Q: What does r2SCAN meta-GGA give for CaMgNiGe2 (I-4m2)?
A: The quadrupole coupling size (Mg) is 0.948 MHz, the highest NQR line (Mg) is 0.284 MHz, the field gradient Vzz (Ni) is 2.07 ×10²¹ V/m², the field gradient's asymmetry (Ni) is 0.00, the quadrupole coupling size (Ni) is 8.10 MHz and the highest NQR line (Ni) is 4.05 MHz.

Q: What does r2SCAN meta-GGA give for Ti2Mn2Ir2ZnAl (P-4m2)?
A: The quadrupole coupling size (Zn) is 1.36 MHz, the highest NQR line (Zn) is 0.404 MHz, the field gradient Vzz (Al) is -0.44 ×10²¹ V/m², the field gradient's asymmetry (Al) is 0.19, the quadrupole coupling size (Al) is 1.56 MHz and the highest NQR line (Al) is 0.466 MHz.

Task: estimate the r2SCAN+U+rVV10 result for C12H18Dy2N2NiO20 (P-1).
Answer: quadrupole coupling size (Ni) 18.2 MHz and highest NQR line (Ni) 9.53 MHz

Task: estimate the r2SCAN+U result for Sr2VMoO6 (I4/mmm).
Answer: quadrupole coupling size (V) 6.41 MHz and highest NQR line (V) 1.34 MHz

Task: estimate the r2SCAN+rVV10 result for C2H9N4NaO3S (P-1).
Answer: quadrupole coupling size (S) 38.7 MHz and highest NQR line (S) 19.7 MHz

Q: What does r2SCAN meta-GGA give for ScTiB4 (P6/mmm)?
A: The quadrupole coupling size (Ti) is 8.60 MHz, the highest NQR line (Ti) is 1.84 MHz, the field gradient Vzz (B) is 0.41 ×10²¹ V/m², the field gradient's asymmetry (B) is 0.00, the quadrupole coupling size (B) is 0.402 MHz and the highest NQR line (B) is 0.201 MHz.

Task: estimate the r2SCAN meta-GGA result for Zn2InAsO6 (C2/c).
Answer: quadrupole coupling size (In) 199 MHz, highest NQR line (In) 33.1 MHz, field gradient Vzz (As) -5.33 ×10²¹ V/m², field gradient's asymmetry (As) 0.69, quadrupole coupling size (As) 40.1 MHz and highest NQR line (As) 21.6 MHz

Q: What does r2SCAN meta-GGA give for Rb2KTlF6 (P21/c)?
A: The quadrupole coupling size (K) is 0.599 MHz, the highest NQR line (K) is 0.325 MHz, the field gradient Vzz (Tl) is 1.61 ×10²¹ V/m² and the field gradient's asymmetry (Tl) is 0.86.